First-principles data

## Al3PtZr3Si2 (P-62m, No. 189)
vdW-DF3-opt1 results
cell volume V: 153.2 Å³
number of formula units Z: 1
volume per atom: 17.02 Å³

## PtCa2O4 (Pbam, No. 55)
r²SCAN results
volume of the conventional unit cell: 175.6 Å³
number of formula units Z: 2
volume per atom: 12.54 Å³

## In2TeS (R3m, No. 160)
GGA-PBEsol results
unit cell volume (hexagonal axes): 308.5 Å³
number of atoms in the cell: 12

## Al2GaAuLa (Imm2, No. 44)
GGA-PBEsol results
cell volume V (10 atoms): 202.9 Å³
volume per atom: 20.29 Å³

## ZnAgFe (P4/nmm, No. 129)
r²SCAN results
unit cell volume: 85.68 Å³
number of atoms in the cell: 6

## PbLi2SiO4 (P3_121, No. 152)
r²SCAN results
unit cell volume (24 atoms): 278.9 Å³

## Heusler SnMnRh2 (Fm-3m, No. 225)
r2SCAN0 results
unit cell volume: 242.4 Å³
number of formula units Z: 4

## RhAlMo2 (Cmmm, No. 65)
MS-PBEl results
unit-cell volume (Z = 2): 118.1 Å³

## CdSr2O3 (Immm, No. 71)
GGA-PBEsol results
volume of the conventional unit cell: 184.6 Å³
number of atoms in the cell: 12

## L21 InAg2Sc
r2SCAN+rVV10 results
unit cell volume: 301.4 Å³
number of formula units Z: 4

## GaHfN (Pma2)
r²SCAN results
unit cell volume (Z = 26): 1101 Å³
volume per atom: 14.12 Å³

## AlB4Sb5 (R3m, No. 160)
TM results
unit cell volume (hexagonal axes): 586.5 Å³
number of atoms in the cell: 30

## SnSb2Te4 (R-3m, No. 166)
r2SCAN+rVV10 results
unit cell volume (hexagonal axes, 21 atoms): 684.7 Å³

## W2C (I4/mcm)
TM results
unit cell volume (Z = 4): 142.6 Å³

## matlockite-type lead fluorobromide
B3LYP results
remark: it relaxed far from the starting structure
cell volume (6 atoms): 222.6 Å³

## vanadium dioxide(M1) (P2_1/c, No. 14)
r2SCAN+U results
volume of the unit cell: 118.2 Å³
number of atoms in the cell: 12

## Co2IrNi3GeSi5 (Pmm2)
GGA-PBEsol results
volume of the conventional unit cell: 141.8 Å³
number of formula units Z: 1

## Be2RuHf (Cmcm, No. 63)
r²SCAN results
conventional cell volume: 205.1 Å³
number of atoms in the cell: 16

## InZr3C (Pm-3m, No. 221)
r²SCAN results
volume of the conventional unit cell (5 atoms): 95.30 Å³

## RhNiBa3 (P-6m2, No. 187)
r2SCAN+rVV10 results
unit cell volume (Z = 1): 192.0 Å³

## ZnBiO2Cl (P4mm, No. 99)
r2SCAN+rVV10 results
conventional cell volume: 88.25 Å³
number of atoms in the cell: 5

## Sn3HfGe2Si2O16 (C2, No. 5)
GGA-PBEsol results
volume of the conventional unit cell (48 atoms): 482.4 Å³

## InCa2 (Cmcm, No. 63)
r²SCAN results
volume of the conventional unit cell: 396.4 Å³
number of atoms in the cell: 12
volume per atom: 33.03 Å³

## Zn3STe2 (P-3m1)
GGA-PBEsol results
volume of the unit cell (Z = 1): 121.7 Å³

## TaRbSe2 (P-6m2, No. 187)
GGA-PBEsol results
conventional cell volume: 92.18 Å³
number of atoms in the cell: 4

## PdCrTe4 (P2/m)
r2SCAN+rVV10 results
cell volume: 153.6 Å³
number of formula units Z: 1

## IrTiSc (Pnma, No. 62)
r²SCAN results
volume of the unit cell: 217.8 Å³
number of formula units Z: 4
volume per atom: 18.15 Å³

## VTaMgO6 (Cm, No. 8)
PET-OMat-S (machine-learned potential) results
cell volume V: 218.6 Å³
number of atoms in the cell: 18

## Rh2As2TeSe (P2_1, No. 4)
GGA-PBEsol results
unit cell volume: 220.6 Å³
number of atoms in the cell: 12

## GaLa4Mg (P4/mmm, No. 123)
GGA-PBEsol results
unit cell volume (Z = 1): 176.6 Å³

## BiY3O3 (C2/m, No. 12)
r²SCAN results
unit cell volume (Z = 4): 527.5 Å³

## Au2Sb (P4/nmm, No. 129)
vdW-DF2 results
volume of the conventional unit cell: 144.2 Å³
number of atoms in the cell: 6